Computed values

Within r2SCAN+rVV10, VMo2Se2S4 (P3m1) is found to have a ∂Eg/∂p of -78.5 meV/GPa, a computed dE_g/d ln V of 2.70 eV, a computed change in the smallest direct energy gap per unit volumetric strain of -0.89 eV, a volume scaling exponent of the magnetic moment of 0.38 and an incompressibility K of 34.4 GPa.

Cs2KRh(CN)6 (P21/c) was studied in r2SCAN meta-GGA, where its ∂Eg/∂p equals 45.1 meV/GPa, its computed dE_g/d ln V equals -0.71 eV, its computed change in the smallest direct energy gap per unit volumetric strain equals -0.78 eV and its incompressibility K equals 15.7 GPa.